- Cd2ZnTe3 (Cmc21): PET-OMat-S (machine-learned potential) bulk modulus B 37 GPa
- amorphous SiO2/largely crystalline HfO2 stack with an Sn–Sc oxide layer, 75% Sn and 25% Sc: r2SCAN with HSE06's opening (remark: a learned potential made the glass) calculated band gap Eg of the slab 3.867 eV